Simulation summary

compound  symmetry  functional  result
monoclinic CaWN3  C2/m  DFT (r2SCAN)  electron density of states mass 1.5 m_e; effective density of conduction states at 300 K 4.8e+19 per cm³; distance to the next conduction band 0.61 eV; hole mass 2.2 m_e; hole density of states mass 8.2 m_e; effective density of valence states at 300 K 5.9e+20 per cm³
trigonal Th2N2S  P-3m1  DFT (r2SCAN)  electron density of states mass 0.72 m_e; effective density of conduction states at 300 K 1.5e+19 per cm³; distance to the next conduction band 1.54 eV; hole mass 1.0 m_e; hole density of states mass 2.7 m_e; effective density of valence states at 300 K 1.1e+20 per cm³
Rb4IBr3  I4/mmm  r²SCAN+rVV10  electron density of states mass 0.37 m_e; effective density of conduction states at 300 K 5.7e+18 per cm³; distance to the next conduction band 0.92 eV; hole mass 2.8 m_e; hole density of states mass 7.7 m_e; effective density of valence states at 300 K 5.3e+20 per cm³
Cs2OsF6  I4/mmm  DFT (r2SCAN)  electron density of states mass 42 m_e; effective density of conduction states at 300 K 6.7e+21 per cm³; distance to the next conduction band of its spin 0.00 eV; hole mass 46 m_e; hole density of states mass 17 m_e; effective density of valence states at 300 K 1.7e+21 per cm³
orthorhombic Pb2SnS3  Imm2  r²SCAN+rVV10  electron density of states mass 0.24 m_e; effective density of conduction states at 300 K 2.9e+18 per cm³; distance to the next conduction band 1.30 eV; hole mass 0.13 m_e; hole density of states mass 0.19 m_e; effective density of valence states at 300 K 2.1e+18 per cm³
rhombohedral K3(B12H12)Cl  R-3m  DFT (r2SCAN)  electron density of states mass 0.46 m_e; effective density of conduction states at 300 K 8e+18 per cm³; distance to the next conduction band 0.66 eV; hole mass 3.8 m_e; hole density of states mass 8.0 m_e; effective density of valence states at 300 K 5.7e+20 per cm³
MgP2  P43212  DFT (r2SCAN)  electron density of states mass 1.5 m_e; effective density of conduction states at 300 K 4.6e+19 per cm³; distance to the next conduction band 0.02 eV; hole mass 1.6 m_e; hole density of states mass 3.9 m_e; effective density of valence states at 300 K 1.9e+20 per cm³
Rb2Li2CeTe4  C2/m  r²SCAN+rVV10  electron density of states mass 32 m_e; effective density of conduction states at 300 K 4.6e+21 per cm³; distance to the next conduction band 0.00 eV; hole mass 2.0 m_e; hole density of states mass 4.2 m_e; effective density of valence states at 300 K 2.2e+20 per cm³
monoclinic Rb2KUS4  P2/m  r²SCAN+rVV10  electron density of states mass 17 m_e; effective density of conduction states at 300 K 1.8e+21 per cm³; distance to the next conduction band of its spin 0.00 eV; hole density of states mass 27 m_e; effective density of valence states at 300 K 3.5e+21 per cm³; distance to the next valence band of its spin 0.15 eV
Li3Ca2TaSe6  C2/m  DFT (r2SCAN)  electron density of states mass 1.5 m_e; effective density of conduction states at 300 K 4.7e+19 per cm³; distance to the next conduction band 0.16 eV; hole mass 0.69 m_e; hole density of states mass 1.9 m_e; effective density of valence states at 300 K 6.7e+19 per cm³
monoclinic LaScGeO5  C2/c  DFT (r2SCAN)  electron density of states mass 0.56 m_e; effective density of conduction states at 300 K 1.1e+19 per cm³; distance to the next conduction band 0.56 eV; hole mass 1.9 m_e; hole density of states mass 2.8 m_e; effective density of valence states at 300 K 1.1e+20 per cm³
CaAg2ZrF8  I-4  DFT (r2SCAN)  electron density of states mass 0.65 m_e; effective density of conduction states at 300 K 1.3e+19 per cm³; distance to the next conduction band 1.23 eV; hole mass 8.4 m_e; hole density of states mass 8.7 m_e; effective density of valence states at 300 K 6.5e+20 per cm³
NaLuPo2  R-3m  r²SCAN+rVV10  electron density of states mass 1.4 m_e; effective density of conduction states at 300 K 4.3e+19 per cm³; distance to the next conduction band 1.22 eV; hole mass 0.41 m_e; hole density of states mass 0.89 m_e; effective density of valence states at 300 K 2.1e+19 per cm³
orthorhombic CsErCdTe3  Cmcm  r²SCAN+rVV10  electron density of states mass 0.83 m_e; effective density of conduction states at 300 K 1.9e+19 per cm³; distance to the next conduction band 0.19 eV; hole mass 0.49 m_e; hole density of states mass 0.73 m_e; effective density of valence states at 300 K 1.6e+19 per cm³
tetragonal Tb2Ti2O5S2  I4/mmm  DFT (r2SCAN)  electron density of states mass 2.1 m_e; effective density of conduction states at 300 K 7.6e+19 per cm³; distance to the next conduction band 0.02 eV; hole mass 0.76 m_e; hole density of states mass 2.4 m_e; effective density of valence states at 300 K 9.6e+19 per cm³
monoclinic Cs3Au2Br11  P21/c  r²SCAN+rVV10  electron density of states mass 2.0 m_e; effective density of conduction states at 300 K 7.2e+19 per cm³; distance to the next conduction band 0.00 eV; hole mass 14 m_e; hole density of states mass 14 m_e; effective density of valence states at 300 K 1.3e+21 per cm³
triclinic BaHf15O31  P1  DFT (r2SCAN)  electron density of states mass 6.6 m_e; effective density of conduction states at 300 K 4.3e+20 per cm³; distance to the next conduction band 0.72 eV; hole mass 5.4 m_e; hole density of states mass 5.7 m_e; effective density of valence states at 300 K 3.4e+20 per cm³
monoclinic PbGa2PaBr8  P2/m  r²SCAN+rVV10  electron density of states mass 5.5 m_e; effective density of conduction states at 300 K 3.3e+20 per cm³; distance to the next conduction band of its spin 0.00 eV; distance to the conduction bottom of the other spin 0.36 eV; hole density of states mass 18 m_e; effective density of valence states at 300 K 1.9e+21 per cm³
monoclinic Y3ONSe2  C2/m  DFT (r2SCAN)  electron density of states mass 1.9 m_e; effective density of conduction states at 300 K 6.4e+19 per cm³; distance to the next conduction band 0.08 eV; hole mass 1.2 m_e; hole density of states mass 1.7 m_e; effective density of valence states at 300 K 5.7e+19 per cm³
monoclinic BaTa2N4  Cc  DFT (r2SCAN)  electron density of states mass 3.4 m_e; effective density of conduction states at 300 K 1.6e+20 per cm³; distance to the next conduction band 0.00 eV; hole mass 3.4 m_e; hole density of states mass 4.0 m_e; effective density of valence states at 300 K 2e+20 per cm³
monoclinic borane trimethylamine complex  P21/c  r²SCAN+rVV10  electron density of states mass 2.2 m_e; effective density of conduction states at 300 K 8e+19 per cm³; distance to the next conduction band 0.06 eV; hole mass 13 m_e; hole density of states mass 12 m_e; effective density of valence states at 300 K 1e+21 per cm³
trigonal LiMnGaF6  P-31c  r²SCAN+U  electron density of states mass 0.57 m_e; effective density of conduction states at 300 K 1.1e+19 per cm³; distance to the next conduction band of its spin 1.56 eV; hole density of states mass 41 m_e; effective density of valence states at 300 K 6.6e+21 per cm³; distance to the next valence band of its spin 0.00 eV
orthorhombic Cs2KInBi2  Ibam  r²SCAN+rVV10  electron density of states mass 0.12 m_e; effective density of conduction states at 300 K 1.1e+18 per cm³; distance to the next conduction band 0.57 eV; hole mass 1.1 m_e; hole density of states mass 2.2 m_e; effective density of valence states at 300 K 8e+19 per cm³
rhombohedral Tl4CePm3S8  R-3m  r²SCAN+rVV10  electron density of states mass 4.3 m_e; effective density of conduction states at 300 K 2.2e+20 per cm³; distance to the next conduction band of its spin 0.00 eV; distance to the conduction bottom of the other spin 0.10 eV; hole density of states mass 15 m_e; effective density of valence states at 300 K 1.5e+21 per cm³
orthorhombic Bi5O7Br  Cmce  r²SCAN+rVV10  electron density of states mass 1.6 m_e; effective density of conduction states at 300 K 5e+19 per cm³; distance to the next conduction band 0.03 eV; hole mass 2.3 m_e; hole density of states mass 3.4 m_e; effective density of valence states at 300 K 1.6e+20 per cm³
trigonal Cs3Ag2PdF9  P-3m1  DFT (r2SCAN)  electron density of states mass 2.2 m_e; effective density of conduction states at 300 K 8.1e+19 per cm³; distance to the next conduction band 0.41 eV; hole mass 0.69 m_e; hole density of states mass 5.2 m_e; effective density of valence states at 300 K 3e+20 per cm³
orthorhombic CuInZrSeS2  Cmcm  DFT (r2SCAN)  electron density of states mass 1.7 m_e; effective density of conduction states at 300 K 5.7e+19 per cm³; distance to the next conduction band 0.00 eV; hole mass 0.84 m_e; hole density of states mass 1.7 m_e; effective density of valence states at 300 K 5.5e+19 per cm³
cubic AlPuO3  Pm-3m  DFT (r2SCAN)  electron density of states mass 9.8 m_e; effective density of conduction states at 300 K 7.7e+20 per cm³; distance to the next conduction band of its spin 0.02 eV; hole mass 1.1 m_e; hole density of states mass 1.0 m_e; effective density of valence states at 300 K 2.7e+19 per cm³
trigonal Ba2HOBr  P3m1  r²SCAN+rVV10  electron density of states mass 5.6 m_e; effective density of conduction states at 300 K 3.3e+20 per cm³; distance to the next conduction band 1.10 eV; hole mass 6.9 m_e; hole density of states mass 16 m_e; effective density of valence states at 300 K 1.6e+21 per cm³
C10H14Cl2N10O  P2/c  r²SCAN+rVV10  electron density of states mass 6.6 m_e; effective density of conduction states at 300 K 4.3e+20 per cm³; distance to the next conduction band 0.00 eV; hole mass 5.8 m_e; hole density of states mass 8.4 m_e; effective density of valence states at 300 K 6.1e+20 per cm³
cubic Na3PS3  P213  DFT (r2SCAN)  electron density of states mass 5.7 m_e; effective density of conduction states at 300 K 3.4e+20 per cm³; distance to the next conduction band 0.00 eV; hole mass 9.0 m_e; hole density of states mass 16 m_e; effective density of valence states at 300 K 1.5e+21 per cm³
trigonal TlAgReCl6  P-31c  r²SCAN+rVV10  electron density of states mass 5.8 m_e; effective density of conduction states at 300 K 3.5e+20 per cm³; distance to the next conduction band of its spin 0.00 eV; hole mass 3.4 m_e; hole density of states mass 3.9 m_e; effective density of valence states at 300 K 1.9e+20 per cm³